First-principles data

At the r²SCAN+rVV10 level, Ir₂GaAl [P4/mmm, No. 123] shows a volume of the unit cell (4 atoms) of 54.29 Å³ and a volume per atom of 13.57 Å³.

According to DFT-PBE, TiSnO₄ [Cmmm, No. 65] has a volume of the unit cell (Z = 2) of 139.4 Å³.

According to B3PW91, KInTe₂ [I4/mcm, No. 140] has a volume of the unit cell of 575.9 Å³ and a number of atoms in the cell of 16.

At the DFT-PBEsol level, V2AsPO8 [I-4] shows a volume of the unit cell (Z = 4) of 843.2 Å³.

At the EAM (force field) level, FeNi₄Pt [Amm2, No. 38] shows a volume of the unit cell (Z = 2) of 135.6 Å³ and a volume per atom of 11.30 Å³.

At the DFT-r2SCAN level, Sc₂MnSi₂ [C2/m, No. 12] shows a volume of the unit cell (20 atoms) of 343.4 Å³ and a volume per atom of 17.17 Å³.

According to PET-OMat-S (machine-learned potential), ZrNbHf₂Si₄ [Pmmm, No. 47] has a volume of the unit cell of 139.1 Å³ and a number of atoms in the cell of 8.

At the DFT-PBEsol level, Ir5Al3 [Cmmm] shows a volume of the unit cell of 220.2 Å³ and a number of formula units Z of 2.

At the DFT-r2SCAN level, La2RuP [Amm2] shows a volume of the unit cell of 192.3 Å³, a number of atoms in the cell of 8 and a volume per atom of 24.03 Å³.

According to DFT-PBEsol, TaMoN [P4/nmm] has a volume of the unit cell (Z = 2) of 72.83 Å³ and a volume per atom of 12.14 Å³.

According to DFT-PBEsol, SnTe [P6₃/mmc, No. 194] has a volume of the unit cell (Z = 2) of 126.1 Å³ and a volume per atom of 31.52 Å³.

According to DFT-r2SCAN, PbSi5 [P21/m] has a volume of the unit cell of 273.3 Å³, a number of formula units Z of 2 and a volume per atom of 22.78 Å³.